First-principles data

With DFT-r2SCAN, we obtain for tetragonal Mn$_{3}$MoV$_{4}$ in P4/mmm, #123 a total spin moment of 0.00 μB per formula unit.
With DFT-r2SCAN, we obtain for hexagonal AuRe$_{2}$W$_{6}$C$_{7}$ in P$\bar{6}$m2, #187 a total spin moment of 0.00 μB per formula unit.
Calculations on triclinic SnCu$_{4}$O$_{4}$ in P1, #1 with r2SCAN+rVV10 (remark: the magnetic order is undecided) yield a total spin moment of 0.04 μB per formula unit.
With DFT-HSE06, we obtain for tetragonal Sn$_{3}$AgEu in I4mm, #107 (remark: another spin order may be lower) a total spin moment of 7.07 μB per formula unit.
Calculations on monoclinic AlGa$_{2}$InO$_{6}$ in Cm, #8 with r2SCAN+rVV10 yield a total spin moment of 0.00 μB per formula unit.
Calculations on orthorhombic Rh$_{3}$TaSi in Pnma, #62 with DFT-r2SCAN yield a total spin moment of 0.00 μB per formula unit.
With HSEsol, we obtain for trigonal TiHfBa$_{2}$Se$_{6}$ in P3m1, #156 a total spin moment of 0.00 μB per formula unit.
Calculations on FeAl31Bi16Sb16 in C2 with r2SCAN+rVV10 yield a total spin moment of 0.00 μB per formula unit.